Calculated properties

At the PBE+U level, Mg2FeAs2O8 (P21/c) shows a unit cell volume (26 atoms) of 365.8 Å³. At the r2SCAN+rVV10 level, Na₄Au₃ (I-43d) shows a cell volume (28 atoms) of 647.4 Å³ and a volume per atom of 23.12 Å³. At the r2SCAN+D3(BJ) level, Te3Bi4 (R-3m) shows a unit cell volume (hexagonal axes) of 1470 Å³, a number of formula units Z of 6 and a volume per atom of 35.01 Å³. At the r2SCAN level, antifluorite K₂O shows a cell volume V of 257.7 Å³, a number of formula units Z of 4 and a volume per atom of 21.48 Å³. According to PBEsol, AlNi (P4/mmm) (remark: doubtful) has a unit-cell volume (Z = 1) of 23.47 Å³. At the MACE-MPA-0 (machine-learned potential) level, Ba₂CoNiSb₂ (P-6m2) shows a unit cell volume (Z = 1) of 173.8 Å³ and a volume per atom of 28.97 Å³. According to r2SCAN, TaAl₂ (Immm) has a volume of the conventional unit cell (Z = 2) of 97.44 Å³. At the PET-OMat-S (machine-learned potential) level, Cd4S3Se (Pm) shows a conventional cell volume of 216.5 Å³ and a number of formula units Z of 1.